Calculated properties

* Sn2HfSiO6 (#146): rVV10 cell volume (hexagonal axes) 469.5 Å³, number of atoms in the cell 30